Calculated properties

compound & space group & case & functional & remark & result \\
\hline
InTe & R3̄m & freestanding sheet, 3 monolayers & r2SCAN+D3(BJ) & - & electron band mass 0.31 m₀ \\
C₁₆H₁₆CdN₆O₈ & P1̄ & conduction-band electrons & HSE06 with spin–orbit coupling & The electrons are so heavy that they may hop rather than move in bands, which the calculation assumes & peak relaxation-time-normalized power factor at 300 K 6.0 ×10¹⁰ W/(m K² s); peak relaxation-time-normalized power factor at 600 K 5.9 ×10¹⁰ W/(m K² s); peak relaxation-time-normalized power factor at 900 K 5.3 ×10¹⁰ W/(m K² s) \\
SnPt₅ & C2/m & - & PET-OMat-S (machine-learned potential) & doubtful: it relaxed to a cell whose proportions differ from the given one's by over 8% & lowest ω_opt(Γ) (< 0 if imaginary) 54.41 cm⁻¹ \\
AlF₃ (011̄2) (R3̄c)/Bi₂MgO₆ (100) (P4₂/mnm) junction & - & - & r2SCAN+rVV10 with HSE06 band edges & - & barrier height for holes going from the film to the substrate -1.92 eV; barrier height for electrons going from the substrate to the film 7.76 eV \\
Cr₃Ba₂As₂O₂(001) & I4/mmm & outermost layer As, subsurface 2 Cr and, on the other side, outermost layer Ba, subsurface CrO₂ & r2SCAN meta-GGA & - & mean surface excess energy per unit area 1.10 J m⁻²; average of the principal surface stresses (mean of both faces, tension positive) -0.4 N/m \\
PdPt6Sn4 & P3m1 & - & PET-OMat-S (machine-learned potential) & without LO-TO splitting & highest Γ-point phonon frequency 201 cm⁻¹ \\
ScBi3Fe2O9 & C2/m & - & rMS-RPBEl & - & magnetization M 0.2 μB/atom \\
InAcO₃ & Pnma & - & r2SCAN meta-GGA & - & static k value 23 \\
LaBa₂TlSe₄ & P2/m & - & r2SCAN+rVV10 & - & electron band mass 0.53 m₀ \\
Sn₂Ru₂YLa & Cm & - & r2SCAN meta-GGA & - & volume 23 Å³ per atom \\
LaRhH4 & Immm & - & r2SCAN meta-GGA & - & electron DOS mass m_de 0.41 m₀; conduction band effective density of states N_c at 300 K 6.6e+18 cm⁻³; energy offset of the second conduction band from the first 2.20 eV; hole mass 0.55 m₀; m*_DOS,h 2.1 m₀; effective density of states at the valence band edge at 300 K 7.9e+19 cm⁻³ \\
Fm-3m MnS(100) on P63/mmc YCuO2(10-10) & - & - & r2SCAN+rVV10 & - & work of interfacial separation 1.34 J m⁻²; shortest interatomic distance across the interface 2.07 Å; interface dipole Δ 0.49 eV \\